- TaNb7 [I4/mmm]: PET-MAD-S 1.6 (machine-learned potential) shear modulus (Hill average) 13.41 GPa, Young's modulus (Hill average) 38.64 GPa, elastic constant C11 124.8 GPa, elastic constant C12 106.5 GPa, elastic constant C13 93.53 GPa, elastic constant C33 139.4 GPa
- ordered YRh2Ga1.5Al0.5 [P-4m2]: DFT-r2SCAN reflectance (450 nm) 57 %, reflectance (550 nm) 53 %, reflectance (633 nm) 55 %, reflectance (650 nm) 57 %
- ordered Ta0.5Nb0.5Zn2Tl [P4/mmm], SL with (m, n) = (1, 1): DFT-HSE06 (remark: doubtful: it includes the strain energy of another functional's geometry) energy of formation 0.13 eV per atom
- N1 Pt1 Ti2 [R-3m]: DFT-r2SCAN electrons per atom (filled shells, Ti 3d) 2.7, band centre from the Fermi level (filled shells, Ti 3d) -2.84 eV, electrons per atom (filled shells, Pt 5d) 8.9, band centre from the Fermi level (filled shells, Pt 5d) -3.81 eV, electrons per atom (filled shells, N 2p) 4.1, band centre from the Fermi level (filled shells, N 2p) -5.71 eV
- Cd0.1875Mg0.8125Se/CdS on InP(001): HSE06 with spin–orbit coupling electron barrier from the first layer into the second -0.916 eV, hole barrier from the first layer into the second -0.004 eV, calculated first layer's gap 3.011 eV, calculated second layer's gap 2.092 eV
- Mg3Ir3Si8 [F-43m]: DFT-r2SCAN mean phonon frequency (Mg) 196 cm-1, mean phonon frequency (Ir) 144 cm-1, mean phonon frequency (Si) 303 cm-1
- Ca3Si2As4 [C2/c], at 600 K: DFT-r2SCAN lattice thermal conductivity (a) 2.3 W/(m K), lattice thermal conductivity (b) 2.0 W/(m K), lattice thermal conductivity (c) 2.3 W/(m K)
- rubidium chloride (100) (Fm-3m) on a calcium orthostannate (101) (Pbam) substrate, lattice match 2: r2SCAN+rVV10 work of separation 0.446 J/m², shortest distance across 2.65 Å, interface dipole -0.510 eV
- CsAuF6 [R-3], (11-20) surface, 4.0 Å film: DFT-r2SCAN surface ionization energy 8.99 eV
- (110) Co1 Fe3 surface [Cmcm], terminated by 2 Fe, with FeCo beneath: DFT-r2SCAN tensile surface stress averaged over directions 2.0 N/m
- O2 Pb1 [Pnma], calculated at 300 K: DFT-r2SCAN lattice thermal conductivity 5.3 W/(m K), isotopically pure lattice thermal conductivity 5.3 W/(m K), lattice thermal conductivity in 100 nm grains 3.9 W/(m K), lattice thermal diffusivity 2.1 mm²/s, isochoric heat capacity 2.54 MJ/(m³ K), heat capacity weighted anharmonic linewidth percent of frequency 3.4
- PrSc3(BO3)4 [C2/c], (11-1) surface, ending in O over 2 O, from the bulk band edges: DFT-r2SCAN (remark: 4f levels left out) surface ionization energy 7.01 eV
- O2 Rb1 Sb1 [C2/c], calculated at 300 K: DFT-r2SCAN lattice thermal conductivity (a) 1.7 W/(m K), lattice thermal conductivity (b) 0.70 W/(m K), lattice thermal conductivity (c) 3.1 W/(m K)
- F7 Na3 Pa1 [Cm]: DFT-r2SCAN electrons per atom (filled shells, Pa 6d) 1.2, band centre from the valence band top (filled shells, Pa 6d) -7.43 eV, electrons per atom (filled shells, Pa 5f) 1.7, band centre from the valence band top (filled shells, Pa 5f) -2.68 eV, electrons per atom (filled shells, F 2p) 5.6, band centre from the valence band top (filled shells, F 2p) -6.50 eV
- Ag1 Bi1 Sn2 [P4/mmm]: r2SCAN+rVV10 states at Fermi level with spin-orbit coupling 0.56 per eV per atom
- Ag2CdSnTe2Se2 [Fmm2]: r2SCAN with spin–orbit coupling (remark: The undoped crystal's own electrons and holes change the coefficient by 10 μV/K or more up to 10¹⁹ per cm³ at 300 K, up to 10²⁰ at 600 K and up to 10²⁰ at 900 K, and the second set's often at heavier doping and lower temperature too. Those values, of which some even have their sign reversed, hang on the gap, and on giving electrons and holes the same relaxation time. r2SCAN usually makes a gap too narrow. HSE06 gives these bands a gap of 0.35 eV) undoped conductivity over relaxation time (a, 300 K) 0.77 ×10¹⁸ per Ω m s, undoped conductivity over relaxation time (a, 600 K) 2.3 ×10¹⁸ per Ω m s, undoped conductivity over relaxation time (a, 900 K) 4.8 ×10¹⁸ per Ω m s, undoped conductivity over relaxation time (b, 300 K) 0.35 ×10¹⁸ per Ω m s, undoped conductivity over relaxation time (b, 600 K) 1.2 ×10¹⁸ per Ω m s, undoped conductivity over relaxation time (b, 900 K) 2.4 ×10¹⁸ per Ω m s